With PBEsol+DMFT at 600 K with a fixed double counting, paramagnetic, we obtain for C15 ScCo2 a calculated paramagnetic-phase band gap from dynamical mean-field theory of 0.0 eV, a DMFT mass renormalization of 1.52, a γ_DMFT per f.u. of 11.1 mJ/(mol K²), a largest DMFT instantaneous on-site magnetic moment (z component) of 1.48 μB and a max. long-lived local moment m_z (DMFT, PM phase) of 0.32 μB. In the lab, it shows a band gap of 0 eV (MgCu2 type, a metal, no gap) and a Sommerfeld coefficient of 24.39 mJ/(mol K²) (MgCu2 type). With r²SCAN, we obtain for Cu4 Eu1 P3 (space group P4/mmm, tetragonal) a hull distance of 0.0 meV atom⁻¹, a cohesive energy per atom of 4.00 eV atom⁻¹, a density of states at the Fermi level of 0.30 per eV per atom, a Sommerfeld parameter γ from the bare DOS at E_F of 5.60 mJ/(mol K²) and a ρ of 6.94 g/cm^3. Calculations on Zr0.52Al0.24Si0.19Hf0.05O1.02N0.574 glass with r2SCAN+rVV10 (remark: a learned potential made the glass) yield a phonon contribution to the entropy at 300 K of 1.95 k_B per atom and a phonon zero-point energy of 81.2 meV atom⁻¹. Calculations on Y6Mg5In (space group Cmmm) with r²SCAN yield a hull distance of 0.0 meV atom⁻¹, a cohesive energy per atom of 3.19 eV atom⁻¹, a density of states at the Fermi level of 1.04 per eV per atom, a Sommerfeld parameter γ from the bare DOS at E_F of 29.4 mJ/(mol K²) and a ρ of 3.89 g/cm^3. With PBEsol+DMFT, we obtain for TiIn3C3 (space group P63/mmc) (on the lattice of ScIn3C3) a linear specific heat coefficient γ of 18.585 mJ/(mol K²). Calculations on Ag1 Co2 Ni3 (space group P4/mmm, tetragonal) (biaxially strained by +1.5% in the (001) plane) with PBEsol+DMFT yield a linear specific heat coefficient γ of 171.30 mJ/(mol K²). With r²SCAN, we obtain for Al3 Au1 Hf3 Ir2 (space group P-62m, hexagonal) a hull distance of 38 meV atom⁻¹, a cohesive energy per atom of 6.16 eV atom⁻¹, a density of states at the Fermi level of 0.17 per eV per atom, a Sommerfeld parameter γ from the bare DOS at E_F of 3.69 mJ/(mol K²), a ρ of 12.74 g/cm^3 and a spin-orbit-corrected formation energy per atom of -0.897 eV atom⁻¹. Calculations on trirutile-type magnesium tantalate (MgTa2O6) with r2SCAN, harmonic yield a high-to-low edge ratio of the lowest-lying vibrational band gap at the r2SCAN level (1 if no gap opens) of 1.05, a zero-point vibrational energy (ZPVE) from the r2SCAN meta-GGA of 70.7 meV atom⁻¹ and a vibrational contribution to the entropy at 298 K using the r²SCAN functional of 166.5 J/(mol K). Calculations on La3 P2 (space group R-3m, rhombohedral) with r2SCAN+rVV10 yield a hull distance of 37 meV atom⁻¹, a cohesive energy per atom of 5.38 eV atom⁻¹, a density of states at the Fermi level of 0.36 per eV per atom, a Sommerfeld parameter γ from the bare DOS at E_F of 4.30 mJ/(mol K²) and a ρ of 5.06 g/cm^3. With r²SCAN, we obtain for Bi1 Ca1 Pd2 (space group Fm-3m, cubic) a hull distance of 43 meV atom⁻¹, a cohesive energy per atom of 3.76 eV atom⁻¹, a density of states at the Fermi level of 0.42 per eV per atom, a Sommerfeld parameter γ from the bare DOS at E_F of 3.96 mJ/(mol K²), a ρ of 9.43 g/cm^3 and a spin-orbit-corrected formation energy per atom of -0.570 eV atom⁻¹. With r²SCAN, we obtain for MnCoP2 (space group Pmc21) a hull distance of 55 meV atom⁻¹, a cohesive energy per atom of 4.21 eV atom⁻¹, a density of states at the Fermi level of 0.41 per eV per atom, a Sommerfeld parameter γ from the bare DOS at E_F of 3.84 mJ/(mol K²) and a ρ of 6.25 g/cm^3. Calculations on La1 Pd4 Si4 Sr1 (space group P4/mmm, tetragonal) with r²SCAN yield a hull distance of 3 meV atom⁻¹, a cohesive energy per atom of 4.94 eV atom⁻¹, a density of states at the Fermi level of 0.53 per eV per atom, a Sommerfeld parameter γ from the bare DOS at E_F of 12.5 mJ/(mol K²) and a ρ of 6.90 g/cm^3. Calculations on Nb1 S2 Se2 W1 (space group P-6m2, hexagonal) with PBEsol+DMFT yield a linear specific heat coefficient γ of 8.238 mJ/(mol K²). Calculations on La1 Pd2 Pt3 (space group P6/mmm, hexagonal) with r²SCAN yield a hull distance of 0.0 meV atom⁻¹, a cohesive energy per atom of 5.64 eV atom⁻¹, a density of states at the Fermi level of 0.74 per eV per atom, a Sommerfeld parameter γ from the bare DOS at E_F of 10.50 mJ/(mol K²), a ρ of 14.02 g/cm^3 and a spin-orbit-corrected formation energy per atom of -0.763 eV atom⁻¹. With r²SCAN, we obtain for Ce3Tl5 (space group Cmcm) a hull distance of 0.0 meV atom⁻¹, a cohesive energy per atom of 3.24 eV atom⁻¹, a density of states at the Fermi level of 0.70 per eV per atom, a Sommerfeld parameter γ from the bare DOS at E_F of 13.20 mJ/(mol K²), a ρ of 10.23 g/cm^3 and a spin-orbit-corrected formation energy per atom of -0.497 eV atom⁻¹. Calculations on C2 Hf1 Zr2 (space group C2/m, monoclinic) with first-order quasi-harmonic phonons in HSE06 (with r2SCAN's k-mesh correction) yield an orientationally averaged CLTE at T = 300 K calculated with HSE06 of 5.1 ppm/°C, a HSE06 mean CLTE, 300 K to 1000 K of 6.0 ppm/°C, an average Grüneisen parameter at 300 K (HSE06) of 1.21, a (∂P/∂T)_V at 300 K (HSE06) of 2.59 MPa/K, a B_Reuss at 300 K from HSE06 of 167.8 GPa and a HSE06 isobaric heat capacity at 300 K of 100.0 J/(mol K). Calculations on NiSb3 (space group Im-3) with r²SCAN yield a hull distance of 15 meV atom⁻¹, a cohesive energy per atom of 3.20 eV atom⁻¹, a density of states at the Fermi level of 0.63 per eV per atom, a Sommerfeld parameter γ from the bare DOS at E_F of 5.88 mJ/(mol K²), a ρ of 7.26 g/cm^3 and a spin-orbit-corrected formation energy per atom of -0.126 eV atom⁻¹. With r2SCAN+rVV10, we obtain for La4 S2 Sb1 Si1 (space group P2/m, monoclinic) a hull distance of 59 meV atom⁻¹, a cohesive energy per atom of 5.61 eV atom⁻¹, a density of states at the Fermi level of 0.30 per eV per atom, a Sommerfeld parameter γ from the bare DOS at E_F of 5.60 mJ/(mol K²), a ρ of 5.50 g/cm^3 and a spin-orbit-corrected formation energy per atom of -1.782 eV atom⁻¹. With r2SCAN+rVV10, we obtain for Bi1 Y2 (space group Pnma, orthorhombic) a hull distance of 47 meV atom⁻¹, a cohesive energy per atom of 4.49 eV atom⁻¹, a density of states at the Fermi level of 0.49 per eV per atom, a Sommerfeld parameter γ from the bare DOS at E_F of 3.45 mJ/(mol K²), a ρ of 7.25 g/cm^3 and a spin-orbit-corrected formation energy per atom of -0.718 eV atom⁻¹. Calculations on Ni1 Pt6 Ru1 (space group P4/mmm, tetragonal) with PBEsol+DMFT yield a linear specific heat coefficient γ of 44.872 mJ/(mol K²). With r²SCAN, we obtain for Ca2 P1 Pd6 (space group C2/m, monoclinic) a hull distance of 82 meV atom⁻¹, a cohesive energy per atom of 4.29 eV atom⁻¹, a density of states at the Fermi level of 0.35 per eV per atom, a Sommerfeld parameter γ from the bare DOS at E_F of 7.56 mJ/(mol K²) and a ρ of 7.96 g/cm^3. With r²SCAN, we obtain for RuIr5 (space group P4/mmm) a hull distance of 14 meV atom⁻¹, a cohesive energy per atom of 7.01 eV atom⁻¹, a density of states at the Fermi level of 0.87 per eV per atom, a Sommerfeld parameter γ from the bare DOS at E_F of 12.24 mJ/(mol K²), a ρ of 20.88 g/cm^3 and a spin-orbit-corrected formation energy per atom of -0.027 eV atom⁻¹. With r²SCAN, we obtain for MgAu2In (space group P2/m) a hull distance of 51 meV atom⁻¹, a cohesive energy per atom of 3.14 eV atom⁻¹, a density of states at the Fermi level of 0.30 per eV per atom, a Sommerfeld parameter γ from the bare DOS at E_F of 2.84 mJ/(mol K²), a ρ of 11.75 g/cm^3 and a spin-orbit-corrected formation energy per atom of -0.398 eV atom⁻¹. With PBEsol+DMFT, we obtain for Al1 Co1 Ga1 Sc1 (space group Cmc21, orthorhombic) a linear specific heat coefficient γ of 8.044 mJ/(mol K²). Calculations on Ca1 Ni10 Zr1 (space group Pmmm, orthorhombic) with r²SCAN yield a hull distance of 15 meV atom⁻¹, a cohesive energy per atom of 4.70 eV atom⁻¹, a density of states at the Fermi level of 0.75 per eV per atom, a Sommerfeld parameter γ from the bare DOS at E_F of 21.4 mJ/(mol K²) and a ρ of 7.69 g/cm^3. Calculations on C2 Hf1 Nb1 (space group P4/mmm, tetragonal) with PET-OMAD-S (machine-learned potential) yield a lowest q = 0 optical phonon frequency ν_opt (minus sign if imaginary) of 178.2 1/cm, an average linear thermal expansion coefficient at 300 K of 6.464 ppm/°C, an in-plane (⊥ c) coefficient of linear thermal expansion at 300 K of 6.782 ppm/°C, a linear thermal expansion coefficient parallel to the c axis at 300 K of 5.828 ppm/°C, a Grüneisen γ(300 K) of 1.828 and a Cp (300 K) of 75.84 J/(mol K). Calculations on Cs1 N7 P4 (space group Pnma, orthorhombic) with r²SCAN yield an isochoric molar heat capacity at 50 K of 22 J/(mol K), an isochoric molar heat capacity at 100 K of 56 J/(mol K), an isochoric molar heat capacity at 200 K of 122 J/(mol K), an isochoric molar heat capacity at 298 K of 172 J/(mol K), an isochoric molar heat capacity at 600 K of 247 J/(mol K) and an isochoric molar heat capacity at 1000 K of 277 J/(mol K). Calculations on LiSc4Ru2 (space group R-3m) with PBEsol+DMFT yield a linear specific heat coefficient γ of 13.895 mJ/(mol K²). With r2SCAN+rVV10, we obtain for Si36C64 glass (at.%, ρ = 2.043 g/cm³) (remark: a learned potential made the glass) a phonon contribution to the entropy at 300 K of 1.36 k_B per atom and a phonon zero-point energy of 115 meV atom⁻¹. Calculations on Ni6 Rh2 V1 (space group C2/m, monoclinic) with r²SCAN yield a hull distance of 55 meV atom⁻¹, a cohesive energy per atom of 4.93 eV atom⁻¹, a density of states at the Fermi level of 0.93 per eV per atom, a Sommerfeld parameter γ from the bare DOS at E_F of 19.71 mJ/(mol K²) and a ρ of 9.72 g/cm^3. With r²SCAN, we obtain for B1 Ba2 Ge1 Pd6 (space group R-3m, rhombohedral) a hull distance of 39 meV atom⁻¹, a cohesive energy per atom of 4.45 eV atom⁻¹, a density of states at the Fermi level of 0.53 per eV per atom, a Sommerfeld parameter γ from the bare DOS at E_F of 12.4 mJ/(mol K²) and a ρ of 8.51 g/cm^3. Calculations on Pt3 Ta1 Ti2 (space group Imma, orthorhombic) with r²SCAN yield a hull distance of 22 meV atom⁻¹, a cohesive energy per atom of 6.61 eV atom⁻¹, a density of states at the Fermi level of 0.62 per eV per atom, a Sommerfeld parameter γ from the bare DOS at E_F of 8.82 mJ/(mol K²), a ρ of 15.28 g/cm^3 and a spin-orbit-corrected formation energy per atom of -0.873 eV atom⁻¹.